{"formula": "AlGa5P6", "sg": "Cm", "xc": "DFT (PBEsol)", "cell volume (Z = 2) [Å³]": 484.2}